First-principles data

Formula, Symmetry, Functional, Result
F19O5V6, P1, r2SCAN+U+rVV10, volumetric mass density 3.35 g/cc
Ta2Co3Ga, P63/mmc, r2SCAN, shear modulus G 89 GPa; elastic modulus (E) 232 GPa